[BEEF-vdW] triclinic CuWO4 (P-1) (remark: in its own antiferromagnetic order): magnetic moment per formula unit = 0.00 μB
[PBE] cubic TlBr (Pm-3m): total magnetic moment = 0.00 μB/formula unit